Simulation summary

* MnPt (Pmma, no. 51): HSE06 hybrid DFT cell volume 61.38 Å³, number of formula units Z 2
* Ag (P6/mmm, no. 191): EAM (force field) unit cell volume 53.16 Å³, number of atoms in the cell 3